Calculated properties

With r2SCAN+rVV10, we obtain for monoclinic PtTe₂S₆ (C2/m) a first-neighbor distance r(Pt–S) of 2.36 Å and a first-neighbor distance r(Te–S) of 2.55 Å.
Calculations on trigonal Ir₂Ba₃H₁₂ (P-3m1) with r²SCAN yield a first-order pressure coefficient of the electronic gap of 3.9 meV/GPa, a theoretical volume deformation potential of the band gap aV of -0.14 eV, a theoretical direct-gap volume deformation potential aV of -0.47 eV and a bulk modulus of 36.7 GPa.
With r2SCAN+U and HSE06, we obtain for trigonal Ga₂FeF₉ (P-3m1) a frequency of the strongest IR mode of 570 cm⁻¹, an integrated IR intensity (strongest peak) of 1703 km/mol, a total IR intensity of 4201 km/mol and a highest polar longitudinal optical phonon frequency of 701 cm⁻¹.
Calculations on the (100) surface of ScCuOS (P4/nmm) (12.6 Å film) with PBEsol yield a mean distance to the closest neighbouring atom of 2.109 Å, a film thickness (nucleus to nucleus) of 11.28 Å and a minimum interatomic distance of 1.950 Å.
Calculations on Sm (Fm-3m) with PBEsol yield a Hubbard-I f-to-conduction-band excitation energy of 5.3 eV.
With HSE06 + spin-orbit coupling, we obtain for CB electrons in tetragonal Sn₂Sr₃O₇ (I4/mmm) a thermopower at 300 K for a doping level of 1e+18 cm⁻³ of -356 μV K⁻¹, a thermopower at 300 K for a doping level of 1e+19 cm⁻³ of -171 μV K⁻¹ and a thermopower at 300 K for a doping level of 1e+20 cm⁻³ of -49 μV K⁻¹.
Calculations on Hg3ZrS2Cl6 (P21/c) with r2SCAN+rVV10 yield a K/G of 2.21, a speed of sound (longitudinal) of 2.83 km/s, a shear-wave speed cs of 1.50 km/s, a mean sound velocity vm of 1.68 km/s, a Debye temperature (ΘD) of 169 K and a minimum lattice thermal conductivity of 0.37 W m-1 K-1.
With r2SCAN with HSE06 band edges, we obtain for a vacant strontium site in monoclinic Sr₃P₁₄ (P2₁/c) (4e site (0.2, 0.16, 0.39)) (remark: further charges may be stable) a zero-phonon line (ZPL) for electron capture at q = +2 of 1.56 eV, a relaxation energy E_rel (electron capture, initial charge +2) of 0.57 eV, a mean energy of the phonons coupled to electron capture by a center of charge +2 of 30 meV, a lower bound on the electron–phonon coupling strength (Huang–Rhys S) for electron capture at defect charge +2 of 18.6, a classical CC-diagram barrier to nonradiative electron trapping by a defect of charge +2 of 0.44 eV and a peak photon energy emitted if electron capture by the +2 charge state is radiative of 0.99 eV.
With r2SCAN+rVV10, we obtain for amorphous Si₅₈N₄₂ (2.467 g/cm3) (remark: a learned potential made the glass; this method failed its lab check; its conductivities tend to be low) a 100 K thermal conductivity by the Allen-Feldman (AF) method of 0.418 W m-1 K-1, a 150 K thermal conductivity by the Allen-Feldman (AF) method of 0.626 W m-1 K-1, a 200 K thermal conductivity by the Allen-Feldman (AF) method of 0.768 W m-1 K-1, a 250 K thermal conductivity by the Allen-Feldman (AF) method of 0.867 W m-1 K-1, a 400 K thermal conductivity by the Allen-Feldman (AF) method of 1.02 W m-1 K-1 and a 500 K thermal conductivity by the Allen-Feldman (AF) method of 1.07 W m-1 K-1.
With r2SCAN with HSE06 band edges, we obtain for an oxygen dopant on a fluorine site in tetragonal ZnBa₂F₆ (I4/mmm) (4c lattice site at (0, 0.5, 0) in reduced coordinates) a donor level (0/+1) below Ec of 6.63 eV, an acceptor level (-1/0) above Ev of 2.51 eV and an acceptor level (-1/0) below Ec of 4.83 eV.
With r²SCAN, we obtain for trigonal NpPdSrO₆ (P-31c) a convex hull distance ΔE_hull of 48 meV per atom, an energy of cohesion of 5.32 eV per atom, a density ρ of 6.51 g cm⁻³ and a ΔHf (incl. SOC) of -2.322 eV per atom.
With r²SCAN, we obtain for hexagonal Ag₂Pd₃Ba (P6/mmm) a Fermi-level DOS projected onto Ba 5d orbitals (per eV per Ba atom) of 0.15, a Fermi-level DOS projected onto Pd 4d orbitals (per eV per Pd atom) of 0.35 and a Fermi-level DOS projected onto Ag 4d orbitals (per eV per Ag atom) of 0.031.
Calculations on cubic PdMg₂ (Fd-3m) with G0W0 from r2SCAN yield an excited-electron lifetime at 2 eV from one-shot GW of 8.2 fs, a mean free path for inelastic scattering of 2 eV electrons at the G0W0 level of 4.6 nm, a mean free path for inelastic scattering of 5 eV electrons at the G0W0 level of 1.1 nm, a quasihole lifetime at 2 eV from one-shot GW of 9.7 fs and a G0W0 hole inelastic mean free path at 2 eV of 2.7 nm.
With r²SCAN, we obtain for monoclinic V₂CaO₆ (C2/m) a convex hull distance ΔE_hull of 0.0 meV per atom, an energy of cohesion of 5.98 eV per atom and a density ρ of 3.10 g cm⁻³.
Calculations on hydrogen in an interstitial position in orthorhombic VScO₄ (Cmcm) (growth conditions most conducive to defect formation) with r2SCAN with HSE06 band edges yield a formation energy with the Fermi level at midgap of -0.13 eV.
Calculations on V2Pt3Se5Te5 (Cm) with r2SCAN+D3(BJ) yield an average interlayer spacing of 5.763 Å.